DFT-r2SCAN run on Ru5Al6 in Immm finished: distance to the convex hull = 108 meV/atom, energy of cohesion = 5.45 eV per atom, density of states at the Fermi level = 0.62 per eV per atom, bare Sommerfeld coefficient = 16.1 mJ/(mol K²), volumetric mass density = 7.07 g/cm3
DFT-r2SCAN run on BaIrAuGa2 in P4/mmm finished: distance to the convex hull = 88 meV/atom, energy of cohesion = 4.23 eV per atom, density of states at the Fermi level = 0.30 per eV per atom, bare Sommerfeld coefficient = 3.55 mJ/(mol K²), volumetric mass density = 9.09 g/cm3, heat of formation with spin-orbit effects included = -0.572 eV per atom
DFT-r2SCAN run on Mg2AlSi2 in P-1 finished: distance to the convex hull = 121 meV/atom, energy of cohesion = 3.27 eV per atom, density of states at the Fermi level = 0.26 per eV per atom, bare Sommerfeld coefficient = 3.05 mJ/(mol K²), volumetric mass density = 2.40 g/cm3
DFT-r2SCAN run on Zn4Pt4Sc3 in Immm finished: distance to the convex hull = 92 meV/atom, energy of cohesion = 4.56 eV per atom, density of states at the Fermi level = 0.41 per eV per atom, bare Sommerfeld coefficient = 10.7 mJ/(mol K²), volumetric mass density = 10.27 g/cm3, heat of formation with spin-orbit effects included = -0.840 eV per atom
DFT-r2SCAN run on Pt5Pd5Y2 in Pmmm finished: distance to the convex hull = 40 meV/atom, energy of cohesion = 5.42 eV per atom, density of states at the Fermi level = 0.77 per eV per atom, bare Sommerfeld coefficient = 21.8 mJ/(mol K²), volumetric mass density = 13.07 g/cm3, heat of formation with spin-orbit effects included = -0.648 eV per atom
DFT-r2SCAN run on La3Ag5Al6 in Pmmn finished: distance to the convex hull = 66 meV/atom, energy of cohesion = 3.76 eV per atom, density of states at the Fermi level = 0.50 per eV per atom, bare Sommerfeld coefficient = 16.5 mJ/(mol K²), volumetric mass density = 6.25 g/cm3
DFT-r2SCAN run on Ga2Sc4S in C2/m finished: distance to the convex hull = 58 meV/atom, energy of cohesion = 4.54 eV per atom, density of states at the Fermi level = 0.74 per eV per atom, bare Sommerfeld coefficient = 12.25 mJ/(mol K²), volumetric mass density = 4.19 g/cm3
DFT-r2SCAN run on Zn5Ag7Ca in Imm2 finished: distance to the convex hull = 2 meV/atom, energy of cohesion = 2.42 eV per atom, density of states at the Fermi level = 0.31 per eV per atom, bare Sommerfeld coefficient = 9.6 mJ/(mol K²), volumetric mass density = 8.40 g/cm3
DFT-r2SCAN run on Sn3AlBa3 in C2/m finished: distance to the convex hull = 29 meV/atom, energy of cohesion = 3.48 eV per atom, density of states at the Fermi level = 0.28 per eV per atom, bare Sommerfeld coefficient = 4.62 mJ/(mol K²), volumetric mass density = 5.24 g/cm3, heat of formation with spin-orbit effects included = -0.704 eV per atom
r2SCAN+U run on CrP2O7 in C2 finished: distance to the convex hull = 49 meV/atom, density of states at the Fermi level = 0.07 per eV per atom, bare Sommerfeld coefficient = 1.6 mJ/(mol K²), volumetric mass density = 3.46 g/cm3
DFT-r2SCAN run on Ru5V2As in Pbam finished: distance to the convex hull = 0.0 meV/atom, energy of cohesion = 5.76 eV per atom, density of states at the Fermi level = 0.37 per eV per atom, bare Sommerfeld coefficient = 6.96 mJ/(mol K²), volumetric mass density = 10.53 g/cm3
DFT-r2SCAN run on Au3Pd13 in Amm2 finished: distance to the convex hull = 11 meV/atom, energy of cohesion = 4.00 eV per atom, density of states at the Fermi level = 1.28 per eV per atom, bare Sommerfeld coefficient = 48.3 mJ/(mol K²), volumetric mass density = 13.28 g/cm3, heat of formation with spin-orbit effects included = -0.037 eV per atom
DFT-r2SCAN run on Ba7GaB6O18 in R-3 finished: distance to the convex hull = 11 meV/atom, energy of cohesion = 6.17 eV per atom, density of states at the Fermi level = 0.39 per eV per atom, bare Sommerfeld coefficient = 29.1 mJ/(mol K²), volumetric mass density = 4.89 g/cm3
DFT-r2SCAN run on InPd7Sb2As2 in I4/mmm finished: distance to the convex hull = 70 meV/atom, energy of cohesion = 3.90 eV per atom, density of states at the Fermi level = 0.33 per eV per atom, bare Sommerfeld coefficient = 9.4 mJ/(mol K²), volumetric mass density = 8.96 g/cm3, heat of formation with spin-orbit effects included = -0.397 eV per atom
DFT-r2SCAN run on Ga2MgBa6 in Immm finished: distance to the convex hull = 25 meV/atom, energy of cohesion = 2.40 eV per atom, density of states at the Fermi level = 0.72 per eV per atom, bare Sommerfeld coefficient = 15.30 mJ/(mol K²), volumetric mass density = 3.93 g/cm3
DFT-r2SCAN run on CuRhTa in Imm2 finished: distance to the convex hull = 21 meV/atom, energy of cohesion = 6.10 eV per atom, density of states at the Fermi level = 0.58 per eV per atom, bare Sommerfeld coefficient = 4.08 mJ/(mol K²), volumetric mass density = 13.41 g/cm3, heat of formation with spin-orbit effects included = -0.340 eV per atom
DFT-r2SCAN run on PdCaSi in Pnma finished: distance to the convex hull = 57 meV/atom, energy of cohesion = 4.39 eV per atom, density of states at the Fermi level = 0.48 per eV per atom, bare Sommerfeld coefficient = 3.42 mJ/(mol K²), volumetric mass density = 5.10 g/cm3
DFT-r2SCAN run on NbCaBa2O6 in Fm-3m finished: distance to the convex hull = 90 meV/atom, energy of cohesion = 5.94 eV per atom, density of states at the Fermi level = 0.47 per eV per atom, bare Sommerfeld coefficient = 11.2 mJ/(mol K²), volumetric mass density = 5.43 g/cm3
DFT-r2SCAN run on Ag3Pd2La2 in C2/m finished: distance to the convex hull = 36 meV/atom, energy of cohesion = 4.03 eV per atom, density of states at the Fermi level = 0.41 per eV per atom, bare Sommerfeld coefficient = 6.86 mJ/(mol K²), volumetric mass density = 8.74 g/cm3
DFT-r2SCAN run on EuCu4Ga in Cmmm finished: distance to the convex hull = 0.0 meV/atom, energy of cohesion = 3.65 eV per atom, density of states at the Fermi level = 0.59 per eV per atom, bare Sommerfeld coefficient = 8.28 mJ/(mol K²), volumetric mass density = 8.40 g/cm3
DFT-r2SCAN run on Y2Rh2Ga in C2/c finished: distance to the convex hull = 6 meV/atom, energy of cohesion = 5.31 eV per atom, density of states at the Fermi level = 0.46 per eV per atom, bare Sommerfeld coefficient = 5.40 mJ/(mol K²), volumetric mass density = 7.54 g/cm3
DFT-r2SCAN run on NbLa2N3 in C2/c finished: distance to the convex hull = 21 meV/atom, energy of cohesion = 6.24 eV per atom, density of states at the Fermi level = 0.19 per eV per atom, bare Sommerfeld coefficient = 2.70 mJ/(mol K²), volumetric mass density = 6.88 g/cm3
DFT-r2SCAN run on Ga2Pt2MgBa in P-3m1 finished: distance to the convex hull = 0.0 meV/atom, energy of cohesion = 4.33 eV per atom, density of states at the Fermi level = 0.44 per eV per atom, bare Sommerfeld coefficient = 6.18 mJ/(mol K²), volumetric mass density = 8.90 g/cm3, heat of formation with spin-orbit effects included = -0.849 eV per atom
DFT-r2SCAN run on Zn6Mg6Sr in Immm finished: distance to the convex hull = 11 meV/atom, energy of cohesion = 1.75 eV per atom, density of states at the Fermi level = 0.31 per eV per atom, bare Sommerfeld coefficient = 9.5 mJ/(mol K²), volumetric mass density = 4.18 g/cm3